Calculated properties

[r²SCAN+rVV10 shifted to the HSE06 gap] C19H25NO8 (P1, triclinic): refractive index at 589 nm at 48° to the c axis = 1.54, refractive index for 589 nm light polarised at an angle of 35° to the a-axis = 1.72, 589 nm refractive index along an indicatrix axis inclined at 25° to b = 1.73
[r²SCAN+rVV10 shifted to the HSE06 gap] RbAuThSe3 (Cmcm, orthorhombic): refractive index for 589 nm light polarised parallel to the a-axis = 2.84, n (E ∥ b, λ = 589 nm) = 2.56, refractive index along the c axis at 589 nm = 2.84